Ca2Rh4Sn3Ge (P-4m2) by DFT (r2SCAN) -> states at the Fermi level 0.48 per eV per atom
Ba3Ti3O6(BO3)2 (P-62m) by DFT (r2SCAN) -> energy of formation -3.21 eV/atom
Ce4MoO10 (R-3m) by hybrid DFT (HSE06) -> computed least direct gap 1.56 eV
Ti1.5V0.5AlC (P6_3/mmc), substitutionally disordered alloy by DFT (r2SCAN) -> mixing energy 4.0 meV/atom, interaction parameter 0.042 eV per shared site, density 4.26 g/cm³, volume above Vegard's law -0.3 %
InAs/GaSb on InP0.6875Sb0.3125(001) by HSE06+SOC -> electron barrier from the first layer into the second 0.898 eV, hole barrier from the first layer into the second -0.588 eV, computed first layer's gap 0.300 eV, computed second layer's gap 0.610 eV; vs measured: the interface of GaSb with InAs: conduction band offset = 0.88 eV (in size), valence band offset = 0.51 eV (GaSb's edge is the higher, broken-gap lineup; from measured gap break plus InAs gap)
C9H9N3O5 (P-1) by r2SCAN+rVV10 shifted to the HSE06 gap -> onset of direct absorption at 1 per μm 3.34 eV, computed onset above band gap 0.10 eV, direct absorption at 589 nm 0.00 per μm, efficiency of an ideal solar cell 0.5 μm thick by direct absorption 2.1 %
LiCaP (P6_3/mmc) by DFT (r2SCAN) -> computed smallest direct gap 1.953 eV
hexagonal perovskite barium nickel trioxide, conduction electrons by r2SCAN+U+SOC -> highest power factor over relaxation time (300 K) 28 ×10¹⁰ W/(m K² s), highest power factor over relaxation time (600 K) 39 ×10¹⁰ W/(m K² s), highest power factor over relaxation time (900 K) 39 ×10¹⁰ W/(m K² s)
Cs4Sc6CCl13 (I41/amd) by hybrid DFT (HSE06) -> computed least direct gap 0.33 eV
LaPtAuSn2 (P2_1/m) by DFT (r2SCAN) -> electrons per atom (filled shells, Au 5d) 9.6, band centre from the Fermi level (filled shells, Au 5d) -4.96 eV, electrons per atom (filled shells, Sn 5s) 1.4, band centre from the Fermi level (filled shells, Sn 5s) -7.89 eV, electrons per atom (filled shells, Sn 5p) 2.8, band centre from the Fermi level (filled shells, Sn 5p) -3.33 eV
RbTmSnBr6 (P312) by r2SCAN+rVV10 (remark: 4f levels left out) -> energy above hull 31 meV/atom, density 4.18 g/cm³, formation energy with spin-orbit coupling -1.652 eV/atom
Ba2FePbS6 (P4/mmm) by DFT (PBEsol) -> energy of formation -0.83 eV/atom
SrTcTeO6 (P312) by DFT (r2SCAN) -> energy above hull 2 meV/atom, cohesive energy 4.94 eV/atom, density 5.29 g/cm³, formation energy with spin-orbit coupling -1.889 eV/atom
titanium disulphide (R-3m) by r2SCAN+rVV10 -> energy above hull 10 meV/atom, cohesive energy 5.19 eV/atom, density 3.11 g/cm³; vs measured: TiS2 (CdI2 type, P-3m1): cohesive energy = 326.2 kcal/mol; TiS2 (P-3m1): density = 3.22 g/cm³ (approximate)
MgZnSeS (P3m1) by DFT (r2SCAN) -> quadrupole coupling size (S) 8.79 MHz, highest NQR line (S) 4.40 MHz
KTlSnTe2 (C2/m) by r2SCAN+rVV10 -> field gradient Vzz (Sn) -10.9 ×10²¹ V/m², field gradient's asymmetry (Sn) 0.46